DFT results

Formula  Space group  Case  Functional  Result
CH₃Cl  Cmc2₁, no. 36  under an applied pressure of 4.5 GPa  DFT (LDA)  V/N 8.4 Å^3/atom
MgFeTeO₆  P312, no. 149  -  r2SCAN+U  Fe spin moment magnitude (with SOC) 3.36 μ_B
Mg₄VO₅  C2/c, no. 15  -  r2SCAN+U  compression modulus 170 GPa
CaCu₂S₂  P-3m1, no. 164  phosphorus substitutional on sulfur (P_{S})  r2SCAN with HSE06 band edges  N_unpaired (q = 0) 1; N_unpaired (q = -1) 0.00